With DFT-r2SCAN, we obtain for MnFe4Pd15 (P4/mmm) a unit cell volume (Z = 1) of 289.2 Å³.

Calculations on PbGe2SiO8 (P2) with DFT-PBE yield a volume of the conventional unit cell of 122.8 Å³ and a number of atoms in the cell of 12.

Calculations on Pt3Au (Pm-3m) with PW91 yield a cell volume V (4 atoms) of 65.16 Å³.

Calculations on B2 FeAl with SevenNet-l3i5 (machine-learned potential) yield a unit cell volume (Z = 1) of 23.66 Å³ and a volume per atom of 11.83 Å³.